Computed values

* triclinic Hf7TiO16 in P-1: r2SCAN vibrational contribution to the entropy at 50 K 24 J/(mol K), vibrational contribution to the entropy at 100 K 103 J/(mol K), vibrational contribution to the entropy at 200 K 283 J/(mol K), vibrational contribution to the entropy at 298 K 442 J/(mol K), vibrational contribution to the entropy at 600 K 797 J/(mol K), vibrational contribution to the entropy at 1000 K 1090 J/(mol K)
* monoclinic Sr3WO6 (tristrontium tungstate) in P2_1/c: r2SCAN, harmonic upper bound over lower bound of the lowest forbidden phonon frequency range (DFT-r2SCAN, 1 if there is none) 1.12, E_ZPE (r2SCAN) 55.9 meV per atom, entropy of lattice vibrations at 298 K at the r2SCAN level 245 J/(mol K)
* tetragonal Ba2Pt4GaSn3 in P-4m2: r2SCAN energy above hull (E_hull) 39 meV per atom, cohesive energy 4.79 eV/atom, DOS at the Fermi level 0.60 per eV per atom, bare electronic specific heat coefficient γ 14.0 mJ/(mol K²), ρ 10.43 g cm⁻³, formation enthalpy with spin-orbit coupling -0.812 eV/atom
* Zr6AuAl in P4/mmm: r2SCAN energy above hull (E_hull) 47 meV per atom, cohesive energy 5.44 eV/atom, DOS at the Fermi level 0.81 per eV per atom, bare electronic specific heat coefficient γ 15.20 mJ/(mol K²), ρ 7.66 g cm⁻³, formation enthalpy with spin-orbit coupling -0.308 eV/atom
* cubic Ta2WRh in Fm-3m: PBEsol+DMFT electronic specific-heat coefficient γ 8.944 mJ/(mol K²)
* Fe2(HPO3)3 in P63/m: r2SCAN+U vibrational contribution to the entropy at 50 K 20 J/(mol K), vibrational contribution to the entropy at 100 K 68 J/(mol K), vibrational contribution to the entropy at 200 K 168 J/(mol K), vibrational contribution to the entropy at 298 K 255 J/(mol K), vibrational contribution to the entropy at 600 K 461 J/(mol K), vibrational contribution to the entropy at 1000 K 646 J/(mol K)
* rhombohedral Na4HgPu3S8 in R-3m: r2SCAN energy above hull (E_hull) 29 meV per atom, cohesive energy 3.99 eV/atom, DOS at the Fermi level 0.53 per eV per atom, bare electronic specific heat coefficient γ 19.8 mJ/(mol K²), ρ 5.74 g cm⁻³, formation enthalpy with spin-orbit coupling -1.601 eV/atom
* CaMnRhAs2 in I-4m2: r2SCAN energy above hull (E_hull) 97 meV per atom, cohesive energy 4.10 eV/atom, DOS at the Fermi level 0.41 per eV per atom, bare electronic specific heat coefficient γ 4.80 mJ/(mol K²), ρ 6.17 g cm⁻³
* Ba2Mg5In3 in Ibam: r2SCAN energy above hull (E_hull) 41 meV per atom, cohesive energy 2.29 eV/atom, DOS at the Fermi level 0.56 per eV per atom, bare electronic specific heat coefficient γ 13.2 mJ/(mol K²), ρ 4.07 g cm⁻³
* tetragonal ScZr4TiPb4 in P4/m: PBEsol+DMFT electronic specific-heat coefficient γ 31.45 mJ/(mol K²)
* monoclinic Nb4Mo2Ge3C3 in C2/c: r2SCAN energy above hull (E_hull) 45 meV per atom, cohesive energy 6.39 eV/atom, DOS at the Fermi level 0.51 per eV per atom, bare electronic specific heat coefficient γ 14.5 mJ/(mol K²), ρ 8.11 g cm⁻³
* rhombohedral GaAl7O12 in R-3: r2SCAN volume V at T = 300 K 8.74 Å³/atom, density at 300 K 4.28 g cm⁻³, static bulk modulus 253 GPa, volumetric elastic modulus at 0 K 246 GPa, volumetric elastic modulus at 300 K 244 GPa, isobaric heat capacity at 300 K 328 J/(mol K)
* Ba5B4O10F2 in C2/c: r2SCAN vibrational contribution to the entropy at 50 K 59 J/(mol K), vibrational contribution to the entropy at 100 K 172 J/(mol K), vibrational contribution to the entropy at 200 K 359 J/(mol K), vibrational contribution to the entropy at 298 K 498 J/(mol K), vibrational contribution to the entropy at 600 K 790 J/(mol K), vibrational contribution to the entropy at 1000 K 1035 J/(mol K)
* chalcopyrite GaAlAs2 in I-42d: r2SCAN vibrational contribution to the entropy at 50 K 11.2 J/(mol K), vibrational contribution to the entropy at 100 K 36.4 J/(mol K), vibrational contribution to the entropy at 200 K 83.2 J/(mol K), vibrational contribution to the entropy at 298 K 117.6 J/(mol K), vibrational contribution to the entropy at 600 K 183.6 J/(mol K), vibrational contribution to the entropy at 1000 K 233.6 J/(mol K)
* monoclinic TiV3O9 in Cc: r2SCAN+U Cv (T = 50 K) 43 J/(mol K), Cv (T = 100 K) 105 J/(mol K), Cv (T = 200 K) 191 J/(mol K), Cv (T = 298 K) 238 J/(mol K), Cv (T = 600 K) 294 J/(mol K), Cv (T = 1000 K) 312 J/(mol K)
* cubic Pt4Al7Sn in P-43m: PBEsol average linear thermal expansion coefficient at 300 K 8.559 10⁻⁶/K, heat-capacity-weighted average of the mode Grüneisen parameters at 300 K 1.627, C_p at 300 K 281.4 J/(mol K), S_298.15 369.2 J/(mol K)
* Ra2ScO3F in I4mm: r2SCAN Cv (T = 50 K) 43.4 J/(mol K), Cv (T = 100 K) 86.8 J/(mol K), Cv (T = 200 K) 133.7 J/(mol K), Cv (T = 298 K) 152.6 J/(mol K), Cv (T = 600 K) 168.0 J/(mol K), Cv (T = 1000 K) 172.2 J/(mol K)
* hexagonal Mg14MnCu in P-6m2: r2SCAN energy above hull (E_hull) 61 meV per atom, cohesive energy 1.90 eV/atom, DOS at the Fermi level 0.37 per eV per atom, bare electronic specific heat coefficient γ 13.9 mJ/(mol K²), ρ 2.27 g cm⁻³
* Pd3Ag in Pm-3m: PBEsol+DMFT electronic specific-heat coefficient γ 12.276 mJ/(mol K²)
* Nb2W2CN3 in P3m1: PBEsol+DMFT electronic specific-heat coefficient γ 5.272 mJ/(mol K²)
* epsilon-Cu3Sn in Pmmn: r2SCAN, quasi-harmonic to first order, at constant pressure, with the electrons' part, if any C_P (r²SCAN, T = 300 K) 101.2 J/(mol K); vs experiment: heat capacity 101 J/(mol K) (orthorhombic Cu3Ti type)
* trigonal VSnS3Se in P3m1: PBEsol+DMFT electronic specific-heat coefficient γ 38.850 mJ/(mol K²)
* orthorhombic LaNiSn2 in Cmcm: r2SCAN energy above hull (E_hull) 0.0 meV per atom, cohesive energy 4.47 eV/atom, DOS at the Fermi level 0.47 per eV per atom, bare electronic specific heat coefficient γ 4.44 mJ/(mol K²), ρ 7.67 g cm⁻³, formation enthalpy with spin-orbit coupling -0.699 eV/atom
* monoclinic CaNb3O8 in Cm: r2SCAN Cv (T = 50 K) 32 J/(mol K), Cv (T = 100 K) 95 J/(mol K), Cv (T = 200 K) 186 J/(mol K), Cv (T = 298 K) 233 J/(mol K), Cv (T = 600 K) 278 J/(mol K), Cv (T = 1000 K) 292 J/(mol K)